DFT results

Q: What does r2SCAN give for TiAs (space group P-6m2)?
A: The conventional cell volume is 35.16 Å³, the number of formula units Z is 1 and the volume per atom is 17.58 Å³.

Q: What does PBE give for K (space group Im-3m) (remark: doubtful)?
A: The volume of the unit cell (2 atoms) is 144.0 Å³ and the volume per atom is 72.00 Å³.